| crystal | symmetry | functional | cell volume V [Å³] | number of atoms in the cell |
|---|---|---|---|---|
| LaLiF$_{4}$ | I4$_{1}$/a | r²SCAN | 328.8 | 24 |